Q: What does PBEsol+DMFT give for CoNi4Cu2 in C2/m?
A: The Sommerfeld coefficient γ is 132.51 mJ/(mol K²).

Q: What does PBEsol+DMFT give for the (111) surface of VCo3 in Pm-3m (8.0 Å film)?
A: The Sommerfeld coefficient γ is 22.344 mJ/(mol K²).

Q: What does PBEsol+DMFT give for W2Ru in P4/mmm?
A: The Sommerfeld coefficient γ is 9.666 mJ/(mol K²).

Q: What does PBEsol+DMFT give for VW3 in Immm?
A: The Sommerfeld coefficient γ is 4.100 mJ/(mol K²).

Q: What does PBEsol+DMFT give for Rh5Co in P-3m1?
A: The Sommerfeld coefficient γ is 37.494 mJ/(mol K²).

Task: estimate the PBEsol+DMFT result for W2RuPt in Cmmm.
Answer: Sommerfeld coefficient γ 5.200 mJ/(mol K²)

Q: What does PBEsol+DMFT give for Ca2Rh3As in R-3m (-0.5% biaxial strain parallel to (0001))?
A: The Sommerfeld coefficient γ is 7.962 mJ/(mol K²).

Task: estimate the PBEsol+DMFT result for CrV2WN4 in P-6m2 (ordered P-6m2 structure with 18% unlike-atom pairs).
Answer: Sommerfeld coefficient γ 16.840 mJ/(mol K²)

Q: What does PBEsol+DMFT give for ordered TiSbTe0.5Se0.5 in Imm2 (pressurized to 1 GPa)?
A: The Sommerfeld coefficient γ is 1.188 mJ/(mol K²).

Q: What does PBEsol+DMFT give for TiPtS3Te in P3m1?
A: The Sommerfeld coefficient γ is 4.806 mJ/(mol K²).

Q: What does PBEsol+DMFT give for HfMoGaC in P-3m1?
A: The Sommerfeld coefficient γ is 3.588 mJ/(mol K²).

Task: estimate the PBEsol+DMFT result for ZrCoNiSi2 in I-4m2 ([001] axis strained uniaxially by +2%).
Answer: Sommerfeld coefficient γ 17.380 mJ/(mol K²)

Task: estimate the PBEsol+DMFT result for Co2PdNi6 in C2/m.
Answer: Sommerfeld coefficient γ 252.18 mJ/(mol K²)

Q: What does PBEsol+DMFT give for Ti6CN2 in P42/mnm?
A: The Sommerfeld coefficient γ is 12.051 mJ/(mol K²).

Q: What does PBEsol+DMFT give for YPd3Al2 in P6/mmm?
A: The Sommerfeld coefficient γ is 8.262 mJ/(mol K²).

Q: What does PBEsol+DMFT give for MgTi2Au3 in P4/mmm?
A: The Sommerfeld coefficient γ is 23.280 mJ/(mol K²).

Task: estimate the PBEsol+DMFT result for ScTi2As in Cmcm (on the lattice of ScZr2As).
Answer: Sommerfeld coefficient γ 15.156 mJ/(mol K²)

Task: estimate the PBEsol+DMFT result for HfZrCo2Zn in Imm2.
Answer: Sommerfeld coefficient γ 11.800 mJ/(mol K²)

Task: estimate the PBEsol+DMFT result for Hf5Fe4Ge in P4/mmm.
Answer: Sommerfeld coefficient γ 14.33 mJ/(mol K²)

Q: What does PBEsol+DMFT give for W2VSnTe8 in P3m1?
A: The Sommerfeld coefficient γ is 25.25 mJ/(mol K²).

Task: estimate the PBEsol+DMFT result for CuCN2 in R-3m (uniaxial [0001] strain of -4.5%, laterally clamped).
Answer: Sommerfeld coefficient γ 4.384 mJ/(mol K²)

Q: What does PBEsol+DMFT give for the (110) surface of MgScHfFe in P4mm (6.5 Å film)?
A: The Sommerfeld coefficient γ is 9.544 mJ/(mol K²).

Q: What does PBEsol+DMFT give for ZrFe2Sn in Fm-3m (cell parameters taken from ZrRu2Sn)?
A: The Sommerfeld coefficient γ is 4.408 mJ/(mol K²).

Q: What does PBEsol+DMFT give for CrIr5 in Amm2?
A: The Sommerfeld coefficient γ is 13.842 mJ/(mol K²).

Task: estimate the PBEsol+DMFT result for ordered Mo1.5W1.5Si in R32 (-1% biaxial strain parallel to (0001)).
Answer: Sommerfeld coefficient γ 4.392 mJ/(mol K²)

Task: estimate the PBEsol+DMFT result for Ba2Co3IrCu2 in Pm.
Answer: Sommerfeld coefficient γ 124.88 mJ/(mol K²)

Q: What does PBEsol+DMFT give for Ru3Si in Fm-3m?
A: The Sommerfeld coefficient γ is 30.872 mJ/(mol K²).

Q: What does PBEsol+DMFT give for Fe4HfSi3 in P4/mmm?
A: The Sommerfeld coefficient γ is 7.600 mJ/(mol K²).

Task: estimate the PBEsol+DMFT result for MnB4 in Pnnm.
Answer: Sommerfeld coefficient γ 8.850 mJ/(mol K²)

Task: estimate the PBEsol+DMFT result for WAgPtNi in I-4m2.
Answer: Sommerfeld coefficient γ 8.564 mJ/(mol K²)

Task: estimate the PBEsol+DMFT result for MoPtSe2Te2 in P-3m1.
Answer: Sommerfeld coefficient γ 3.102 mJ/(mol K²)

Q: What does PBEsol+DMFT give for Ti2W3C5 in Amm2?
A: The Sommerfeld coefficient γ is 18.99 mJ/(mol K²).